First-principles data

LaIr6Si4 (P-6m2) was studied in r²SCAN, where its calculated E$_{gap}$ with SO coupling equals 0.00 eV. Rb$_3$Pb$_2$NpSe$_6$ (C2/m) was studied in r2SCAN+rVV10, where its calculated E$_{gap}$ with SO coupling equals 0.00 eV. Within r²SCAN, Rh$_3$Zn$_2$Sn (P$\bar{3}$m1) is found to have a calculated E$_{gap}$ with SO coupling of 0.00 eV. Mg$_3$WN$_3$ (Cmcm) was studied in HSE, where its calculated E$_{gap}$ with SO coupling equals 0.00 eV.